| Compound | Symmetry | Theory | Remark | Result |
|---|---|---|---|---|
| ZnMnCl2Br2 | C2/m, monoclinic | DFT (r2SCAN) | another spin order may be lower | net magnetic moment per formula unit 5.00 μB |
| Sc2Te3 | P-3m1, trigonal | r²SCAN+rVV10 | - | magnetic moment 0.00 μB per formula unit |
| Co5Al | P4/mmm | HISS | - | net magnetic moment 8.65 μB per formula unit |
| NpSe3 | P2_1/m, monoclinic | r²SCAN+rVV10 | the magnetic order is undecided | net magnetic moment 0.00 μB per formula unit |
| Fe3MoSr4O12 | P4/mmm, tetragonal | MS2 | - | magnetic moment 4.15 μB per formula unit |
| Sc3LaGe2 | P4/nmm, tetragonal | DFT (r2SCAN) | - | total spin moment 1.9 μB/formula unit |
| AlGa23Zn24O24N24 | Cm, monoclinic | DFT (r2SCAN) | - | total spin moment 0.00 μB per formula unit |
| MnCrO4 | Pca21 | r²SCANh | - | magnetic moment 5.00 μB/formula unit |
| VAgCd2 | P4/mmm | LAK | - | net magnetic moment 0.00 μB/formula unit |
| Cu2Co | C2/m, monoclinic | DFT (LDA) | another spin order may be lower | net magnetic moment per formula unit 1.52 μB |
| Pb2CoNa2 | I4_1/amd, tetragonal | DFT (PBE) | - | total magnetic moment per formula unit 0.00 μB |
| Cu3Co4Fe | Pmmm, orthorhombic | DFT (PBEsol) | another spin order may be lower | magnetic moment 9.10 μB per formula unit |
| Ti3TaCo4Ga4 | Pmm2 | DFT (r2SCAN) | another spin order may be lower | magnetic moment per formula unit 6.33 μB |
| MnCu6La4S10 | P-1, triclinic | BEEF-vdW | - | net moment 5.00 μB per formula unit |
| rock-salt GdAs | - | r²SCAN0 | in its own antiferromagnetic order | net magnetic moment per formula unit 0.00 μB |
| In3Hf10Sb3 | P-62m, hexagonal | DFT (r2SCAN) | - | net magnetic moment 0.00 μB per formula unit |